DFT results

formula	symmetry	theory	Curie–Weiss temperature [K]	expt.
Cu2MnSiTe4	I-42m, no. 121	r2SCAN+rVV10	-51	-
YCu3(OH)6Cl3	P-3m1, no. 164	r2SCAN+U	-39	-
spinel cobalt(II) chromite	-	r2SCAN	-366	Curie-Weiss temperature = -650 K (spinel)
Na3Mn(CO3)(PO4) (sodium manganese carbonophosphate)	P21/m, no. 11	r2SCAN+U	-11	-
Na4Rh3VS8	R-3m, no. 166	r2SCAN	-25	-
PbVTeO6	P-31c	r2SCAN	-39	-
Rb3CrS3	P-1, no. 2	r2SCAN+rVV10	-8.7	-
paralammerite (cupric arsenate)	-	r2SCAN+U	-36	-
YVO3	P63cm	r2SCAN+U	-32	-
GdScO3	P63/mmc	r2SCAN	-23	GdScO3 (Pnma): Curie-Weiss temperature = -6 K (approximate, Curie-Weiss fit 1.2-80 K, magnetic susceptibility)
GdCrPoO6	P-31c	r2SCAN	-64	-
C18H6Mn3O12	P21/c, no. 14	r2SCAN+rVV10	-73	-
NiPdTeO6	P42nm, no. 102	r2SCAN+U	-88	-
GdYAg2O4	P-3m1, no. 164	r2SCAN	-29	-
Cs3RbOs2O8	P-3m1, no. 164	r2SCAN	-17	-
Tl2NiSnO6	C2	r2SCAN+U	-21	-
Sr4Ti3MoO12	C2/m, no. 12	r2SCAN+U	-48	-
C6H12CaMnO12	C2/c, no. 15	r2SCAN+U+rVV10	-0.38	-
Ba2CaReO6	P-1, no. 2	r2SCAN	86	-
SrCuCrTe3	P21/m, no. 11	r2SCAN+rVV10	290	-
KGdP2O7	C2	r2SCAN	-0.15	-
Sr2CrPaS6	P21/c, no. 14	r2SCAN	-38	-
Rb2MnBrCl5	I4mm, no. 107	r2SCAN+U+rVV10	-26	-
Rb3Mo2Cl9	P63/mmc, no. 194	r2SCAN+U+rVV10	-366	-
AgMo(SO4)2	C2/m	r2SCAN+U	-16	-
AgPtF4	I4/mcm, no. 140	r2SCAN	28	-
beta-chromic phosphate	Cmcm, no. 63	r2SCAN+U	-33	-
CsFeP2O7 (cesium iron(III) diphosphate)	P21/c, no. 14	r2SCAN+U	-59	-
C7H14MnO12	P-1, no. 2	r2SCAN+U+rVV10	-8.2	-
KGdSeS	R3m, no. 160	r2SCAN+rVV10	-11	-
K3CrO4 (potassium chromate(V))	Fmm2, no. 42	r2SCAN+U	-4.3	-
TlGdMnSe3	Cmcm, no. 63	r2SCAN	-160	-